We ran GGA-PBEsol on Pd2Rh2Sr3Ba2Ge4H5F (Imm2, orthorhombic) and found that its net magnetic moment is 0.00 μB/formula unit.
When MnSb2 (Pa-3, cubic) is calculated with r²SCAN, the net magnetic moment is 3.05 μB/formula unit.
We ran r²SCAN+SOC on antiperovskite Co4N and found that its net magnetic moment is 6.73 μB/formula unit.
When Ce5Ga3 (I4/mcm) is calculated with r²SCAN, the net magnetic moment is 6.26 μB/formula unit.
We ran r²SCAN+rVV10 on K3SeF (Pnma) and found that its net magnetic moment is 0.00 μB/formula unit.
We ran revPBE+D3 on Cd2EuP2 (P-3m1, trigonal) and found that its net magnetic moment is 7.0 μB/formula unit.
When YNiGe (Pnma) is calculated with r²SCAN, the net magnetic moment is 0.00 μB/formula unit.
We ran GGA-PBE on D8m Mo5Si3 and found that its net magnetic moment is 0.00 μB/formula unit.
We ran r²SCAN on ZrMg3 (Pm-3m, cubic) and found that its net magnetic moment is 0.00 μB/formula unit.
When PdFeMn6 (Pm-3, cubic) is calculated with r²SCAN (remark: not the ground state), the net magnetic moment is 26.60 μB/formula unit.
When BeB2O4 (P-1, triclinic) is calculated with HSE, the net magnetic moment is 0.00 μB/formula unit.
When ZnSrNa2 (P4mm, tetragonal) is calculated with r²SCAN, the net magnetic moment is 0.00 μB/formula unit.